Compound  Symmetry  Case  Functional  Result  experimental value
BaCdS2  Pnma  -  r2SCAN+rVV10  root-mean-square displacement of Ba along one axis at 0 K 0.040 Å; root-mean-square displacement of Cd along one axis at 0 K 0.051 Å; root-mean-square displacement of S along one axis at 0 K 0.056 Å  -
Nb2V3B6  Cmmm  -  r2SCAN  unscreened Drude plasma energy 4.23 eV; minimum Drude plasma frequency over polarization directions 3.82 eV; lowest-energy plasmon 23.55 eV; opaque-surface solar absorptance α_sol 42 %; luminous transmittance T_lum for a 10 nm thin film 22 %; spectral extent of optical hyperbolicity 0.00 eV  -
CsMn4AsTe3  Amm2  -  HSE06  theoretical minimum direct band gap 2.06 eV; theoretical Eg^SOC 2.04 eV  -
Cu2O(SO4)  Pnnm  -  r2SCAN  elastic constant C11 124 GPa; elastic constant C12 41.7 GPa; elastic constant C13 52.6 GPa; elastic constant C22 63.7 GPa; elastic constant C23 34.6 GPa; elastic constant C33 138 GPa  -
Tc2Br3F3  P2/c  -  r2SCAN+rVV10  distance to the convex hull 64 meV per atom; crystal binding energy relative to isolated atoms 3.87 eV/atom; volumetric mass density 4.52 g/cm³  -
clathrate-II RbNa2Ge17  -  -  r2SCAN  intraband plasma frequency 2.78 eV; Fermi-surface rms average of vF 5.12 ×10⁵ m/s; ρλ 34.5 ×10⁻¹⁶ Ω m²  -
KV(SO4)2  R-3  -  r2SCAN+U  G 26.1 GPa; modulus of elasticity in tension 59.2 GPa; Poisson's ratio 0.13; volumetric mass density 2.97 g/cm³; bulk modulus B 21.5 GPa; Ranganathan–Ostoja-Starzewski anisotropy index 2.8  -
PuTi2O6  C2/m  -  r2SCAN+U  distance to the convex hull 2 meV per atom; volumetric mass density 6.48 g/cm³  -
Ag2SnSe3  Fdd2  -  HSE06  theoretical band gap 0.89 eV  Ag2SnSe3 (phase not stated): band gap 0.81 eV (293 K, photoelectric gap, photoconductivity)
CsBeCl3  C2/m  at 300 K  r2SCAN+rVV10  κph 0.59 W m⁻¹ K⁻¹; lattice thermal conductivity κ_pure of isotopically pure material 0.60 W m⁻¹ K⁻¹; polycrystalline lattice thermal conductivity (100 nm grain size) 0.50 W m⁻¹ K⁻¹; lattice thermal diffusivity αL 0.44 mm²/s; constant-volume heat capacity 1.34 MJ/(m³ K); mode-heat-capacity-weighted average anharmonic linewidth as a percentage of frequency 5.9  -
WFe3Ir4  C2/m  -  r2SCAN  intraband plasma frequency 4.46 eV; Fermi-surface rms average of vF 4.14 ×10⁵ m/s; ρλ 11.8 ×10⁻¹⁶ Ω m²; minimum plasma frequency 3.92 eV; maximum plasma energy ħω_p 4.93 eV; electrical resistivity times electron mean free path (ρ·λ) for transport along the best axis 10.1 ×10⁻¹⁶ Ω m²  -
V3Si4C7  R3m  at 7.5 GPa  v2-sregTM  density of states N(E) averaged over approximately EF ± 0.4 eV 0.310 states/eV per atom  -
Li2AgHgF8  P-1  -  r2SCAN shifted to the HSE06 gap  theoretical absorption onset relative to the band gap 0.06 eV; absorption threshold for vertical transitions at α = 10 μm⁻¹ 2.25 eV; direct contribution to the absorption coefficient at 589 nm 0.00 per μm; photovoltaic efficiency limit of a 0.5 μm film from direct optical transitions 15.9 %  -
BaPb2IF5  P4/nmm  -  r2SCAN  static dielectric constant 22.5  -
ordered GeS0.25Te0.75  R3m  -  r2SCAN  average volume per atom 26.5 Å^3/atom  -
C15 YIr2  Fd-3m  -  HSE06  unit-cell parameter a 7.514 Å  a = 7.526 Å (MgCu2 type (C15))